Simulation summary

DFT-r2SCAN gives Th₃Cd₂C (space group No. 65) a ρph(300 K) along the best-conducting direction (r2SCAN) of 39.02 micro-ohm cm. DFT-r2SCAN gives Ti₄Ni₂As₃ (space group No. 38) a ρph(300 K) along the best-conducting direction (r2SCAN) of 78.17 micro-ohm cm.